Computed values

hexagonal AlSbO3 (space group P6322, no. 182); r²SCAN+rVV10; barrier to sliding 3.26 meV/Å²; barrier to sliding, at the harder gap if there are two 3.26 meV/Å²
orthorhombic silicon diarsenide; r²SCAN+D4; barrier to sliding 0.72 meV/Å²; barrier to sliding, at the harder gap if there are two 0.72 meV/Å²